DFT results

[r2SCAN+rVV10] Y2SeS2 (Immm): volume = 27 Å³ per atom
[PET-OMat-S+D3(BJ) (machine-learned potential)] In3GaTeSe3 (R3m): bulk modulus = 27 GPa
[DFT (r2SCAN)] Ba2Pt2Ga (C2/c): colour CIELAB (L*) = 78, colour CIELAB (a*) = -1, colour CIELAB (b*) = 11, colour CIELAB (C*) = 11
[hybrid DFT (HSE06)] GdInSe2 (R-3m): calculated band gap = 1.1 eV
[DFT (r2SCAN)] Sc4ZnN3 (P63/mmc): hydrostatic bulk modulus = 135 GPa
[r2SCAN+rVV10] C12H19NO4 (P21): elastic constant (C11) = 18.2 GPa, elastic constant (C12) = 13.6 GPa, elastic constant (C13) = 14.2 GPa, elastic constant (C22) = 22.3 GPa, elastic constant (C23) = 14.7 GPa, elastic constant (C33) = 28.1 GPa
[PET-MAD-S 1.6 (machine-learned potential)] CuAu3Mg2 (Cmmm), (010) face, 20.2 Å thick film: surface energy = 1.0 J/m²
[DFT (r2SCAN)] YNaS2 (R-3m): electronic permittivity by r2SCAN = 4.75